First-principles data

Sc2SeBr2 (space group R-3m) was studied in r²SCAN+rVV10, where its E_form equals -1.83 eV atom⁻¹.
Within PET-OMAD-S (machine-learned potential), Ca3RhCu (space group P21/m) is found to have an E_form of -0.20 eV atom⁻¹.
Ca2ScGaS5 (space group Cmc21) was studied in r2SCAN, where its E_form equals -1.91 eV atom⁻¹.
Within r²SCAN+rVV10, Cs3Y3PuS8 (space group R-3m) is found to have an E_form of -2.10 eV atom⁻¹.
Within r2SCAN, FeSn2 (space group I4/mcm) is found to have an E_form of 0.12 eV atom⁻¹.
Nb2Co2SiGe (space group Pmc21) (4 + 4 superlattice) was studied in BEEF-vdW (remark: doubtful: it includes the strain energy of another functional's geometry), where its E_form equals -0.57 eV atom⁻¹.
Cu2MgRh4S8 (space group R-3m) was studied in r2SCAN, where its E_form equals -0.65 eV atom⁻¹.
Within SCAN, Cd2Hg3S3Se2 (space group Imm2) (remark: doubtful: it includes the strain energy of another functional's geometry) is found to have an E_form of -0.39 eV atom⁻¹.
Within r2SCAN, a random alloy of LaTiCrAl20 (space group Fd-3m) is found to have an E_form of -0.19 eV atom⁻¹.
Within r²SCAN+rVV10, Na3ScI4Br2 (space group C2) is found to have an E_form of -1.57 eV atom⁻¹.
Within r²SCAN+U, SrMoO3 (space group C2/m) is found to have an E_form of -2.63 eV atom⁻¹. When SrMoO3 (Pm-3m) is measured, the formation enthalpy is -295.6 kcal/mol (298 K).
Tm2S3 (space group Ia-3) was studied in vdW-DF-cx, where its E_form equals -2.16 eV atom⁻¹.
RbNa2Sc3S6 (space group Cm) was studied in r2SCAN, where its E_form equals -1.98 eV atom⁻¹.
Within LDA, hexagonal TaSi2 is found to have an E_form of -0.56 eV atom⁻¹. Experiment gives it a formation enthalpy of -0.401 eV/atom (298.15 K).
Within r2SCAN, Gd3Nb4O3 (space group Cm) is found to have an E_form of -1.78 eV atom⁻¹.
Rh6Zn5Sn (space group Cmmm) was studied in r2SCAN, where its E_form equals -0.50 eV atom⁻¹.
Within r2SCAN, Mg2PaN3 (space group Immm) is found to have an E_form of -1.42 eV atom⁻¹.
clinopyroxene CaMgSi2O6 was studied in optB88-vdW, where its E_form equals -3.18 eV atom⁻¹. Experiment gives CaMgSi2O6 (C2/c) a formation enthalpy of -3206.2 kJ/mol, or -3.323 eV/atom (diopside, 298 K).
FeVTe4 (space group C2/m) was studied in r²SCAN+rVV10, where its E_form equals -0.23 eV atom⁻¹.
Within PBEsol, ScZrCu4Ga2 (space group P-6m2) is found to have an E_form of -0.39 eV atom⁻¹.
Cu2AlS3 (space group Cc) was studied in r2SCAN, where its E_form equals -0.75 eV atom⁻¹.
Ag2HgSe4 (space group I41/a) was studied in PBEsol, where its E_form equals 0.01 eV atom⁻¹.
Within PBEsol, Cr2SiO4 (space group Fddd) (remark: it relaxed far from the starting structure) is found to have an E_form of -1.97 eV atom⁻¹.
Within r2SCAN, YScHf (space group Cmcm) is found to have an E_form of 0.11 eV atom⁻¹.
Within r²SCAN-L, Y2AuGe (space group Amm2) is found to have an E_form of -0.91 eV atom⁻¹.
NiCu (space group Pm-3m) was studied in r2SCAN, where its E_form equals 0.11 eV atom⁻¹.
Within r²SCAN+rVV10, Hg2ReBr8 (space group C2/m) is found to have an E_form of -0.46 eV atom⁻¹.
Within r²SCAN+rVV10, TlTa2S4 (space group P-6m2) is found to have an E_form of -1.15 eV atom⁻¹.
TiNiAs (space group Pnma) was studied in r2SCAN, where its E_form equals -0.83 eV atom⁻¹.
C7H8ClN3O4 (space group Cc) was studied in r²SCAN+rVV10, where its E_form equals -0.33 eV atom⁻¹.
Within r2SCAN, Zr2Pd9Ga (space group P4/mmm) is found to have an E_form of -0.74 eV atom⁻¹.
Pb2AsI (space group R-3m) was studied in r²SCAN+rVV10, where its E_form equals -0.37 eV atom⁻¹.